DFT results

Calculations on TaWV2C4 (C2/m, #12) with r²SCAN+D3(BJ) yield a unit-cell volume of 156.5 Å³ and a number of atoms in the cell of 16.

With r²SCAN, we obtain for K2PbSnH6 (P4/mmm, #123) a volume of the conventional unit cell (10 atoms) of 171.0 Å³.

Calculations on Li3As (P63/mmc) with rSCAN yield a unit cell volume (Z = 2) of 127.9 Å³.

Calculations on Ta3MoC4 (Pm-3m, #221) with r²SCAN yield a cell volume of 87.44 Å³, a number of atoms in the cell of 8 and a volume per atom of 10.93 Å³.

With HSE, we obtain for MgSc3Pt2 (P4/mmm, #123) a volume of the conventional unit cell of 115.6 Å³, a number of atoms in the cell of 6 and a volume per atom of 19.27 Å³.

With HSE, we obtain for Pt2CuZn (Cmmm) a volume of the unit cell of 111.4 Å³ and a number of formula units Z of 2.

With r²SCAN, we obtain for LiMg2AlF8 (P-421m, #113) a unit cell volume (24 atoms) of 248.2 Å³.

Calculations on Ni5Al3Si2 (Cmcm, #63) with r²SCAN yield a cell volume (40 atoms) of 485.6 Å³.